Simulation summary

r2SCAN meta-GGA gives cubic FeRuWZn (F-43m, no. 216) an absorptive part of the interband relative permittivity at 0.5 eV of 61, an absorptive part of the interband relative permittivity at 0.75 eV of 55, an absorptive part of the interband relative permittivity at 1 eV of 46, an absorptive part of the interband relative permittivity at 1.25 eV of 36, an absorptive part of the interband relative permittivity at 1.5 eV of 33 and an absorptive part of the interband relative permittivity at 2 eV of 26.

r2SCAN meta-GGA predicts that orthorhombic LaNi4Sn (Cmmm, no. 65) has an absorptive part of the interband relative permittivity at 0.5 eV of 88, an absorptive part of the interband relative permittivity at 0.75 eV of 61, an absorptive part of the interband relative permittivity at 1 eV of 41, an absorptive part of the interband relative permittivity at 1.25 eV of 32, an absorptive part of the interband relative permittivity at 1.5 eV of 23 and an absorptive part of the interband relative permittivity at 2 eV of 16.